Calculated properties

- Pt8Zn2As in P4/mmm: r2SCAN shortest Pt–As bond length 2.54 Å, dNN(Pt–Pt) 2.75 Å, shortest Pt–Zn bond length 2.76 Å
- La2RhZn2 in C2/m: r2SCAN (remark: metallic, and in good metals electrons carry most of the heat) Pugh ratio (K/G) 3.16, P-wave velocity VP 3.42 km s⁻¹, vt 1.61 km s⁻¹, mean sound velocity vm 1.82 km s⁻¹, θD 186 K, minimum lattice thermal conductivity 0.44 W/m-K
- chalcopyrite MgSnAs2 in I-42d, at 600 K: r2SCAN+rVV10 Λ_median of heat-carrying phonons 130 nm, median group velocity of heat-carrying phonons 2.2 km s⁻¹, median phonon lifetime (heat-carrying modes) 47 ps
- LuInN2 in P3m1: r2SCAN total magnetic moment per atom 0.00 μB/atom
- Ti5VGa3 in P6_3/mcm: r2SCAN bare plasma frequency ωpl 1.84 eV, root mean square (RMS) electron velocity on the Fermi surface 1.82 ×10⁵ m/s, interconnect figure of merit ρλ 29.8 ×10⁻¹⁶ Ω m², plasma frequency along the direction where it is lowest 1.19 eV, highest plasma frequency ωp in any direction 2.70 eV, resistivity scaling figure of merit ρλ for the best axis 15.4 ×10⁻¹⁶ Ω m²
- BaCaTe4 in P4/nbm: r2SCAN and r2SCAN+rVV10 ε_inf 8.65, ionic dielectric constant ε_ion 4.16, refractive index (RI) 2.94, birefringence δ 0.715, electronic zero-frequency reflectivity R(0) 0.243, high-frequency polarizability α∞ 35.6 Å³ per formula unit
- Sc2SnO5 in P-1: r2SCAN+rVV10 formation energy -3.13 eV atom⁻¹
- MgSb4Te7 (0001) surface in P-3m1, Te-terminated, with Sb, Te and Mg beneath and, on the other side, Te-terminated, with Sb, Te and Sb beneath: r2SCAN+rVV10 average surface energy 0.16 J/m², cleavage energy 20.4 meV/Å², average isotropic surface stress (positive = tensile) 0.2 N/m
- ordered BaS0.5Te0.5 in R-3m: PBEsol C33 57.37 GPa, C44 30.44 GPa, polycrystalline Poisson's ratio ν (Hill average) 0.265, polycrystalline longitudinal sound velocity 3.670 km s⁻¹, transverse sound velocity vt of the polycrystalline aggregate 2.075 km s⁻¹, Debye temperature from elastic wave velocities 207.2 K
- Cd4Br3Cl5 in Pm: MS1 (remark: doubtful) hole effective mass (harmonic mean over directions) 1.318 m_0
- LSO (Lu2SiO5): r2SCAN energy separation between the two highest valence bands 0.16 eV
- SrHOBr in P6_3mc, N dopant on an O site, 1 in 8: PBE0 net μ_spin per cell 1 μ_B